SevenNet-0 (machine-learned potential) run on Nb2Ti2CN3 (space group P2/m) finished: heat of formation = -1.19 eV per atom
AM05 run on Al3NiLa (space group I-4m2) (remark: doubtful: it includes the strain energy of another functional's geometry) finished: heat of formation = -0.39 eV per atom
r2SCAN run on ZnPt3Si5 (space group C2/c) finished: heat of formation = -0.51 eV per atom
r²SCAN+rVV10 run on C5H12CuN2O4 (space group P-1) finished: heat of formation = -0.27 eV per atom
OFR2 run on PdLa2Mg2 (space group I4/mmm) finished: heat of formation = -0.33 eV per atom
PBEsol run on Sn3Si3N8 (space group R-3m) finished: heat of formation = -0.43 eV per atom
r2SCAN run on AlIn2PdIr2Zr3 (space group Amm2) finished: heat of formation = -0.84 eV per atom
r²SCAN+U run on LaV0.75Sc0.25O3 (space group P21/c), configurationally random alloy finished: heat of formation = -3.42 eV per atom
r2SCAN run on Zn3CdSeTe3 (space group Amm2) finished: heat of formation = -0.57 eV per atom
r2SCAN run on LiPt2CdGa2 (space group P-3m1) finished: heat of formation = -0.63 eV per atom
r²SCAN+rVV10 run on Ga4SbAsP2 (space group I-4) finished: heat of formation = -0.39 eV per atom
r2SCAN run on Ca2AlGeAs (space group P21/m) finished: heat of formation = -0.90 eV per atom
r²SCAN+U run on Co3ZnO7 (space group R-3) finished: heat of formation = -1.03 eV per atom
PBEsol run on Sc3Sb2Te (space group P-3m1) finished: heat of formation = -1.08 eV per atom
mBEEF run on Ir4YLa (space group F-43m) (remark: doubtful: it includes the strain energy of another functional's geometry) finished: heat of formation = -0.78 eV per atom
LDA run on Al2Ca6N (space group C2/m) (remark: doubtful: it includes the strain energy of another functional's geometry) finished: heat of formation = -0.48 eV per atom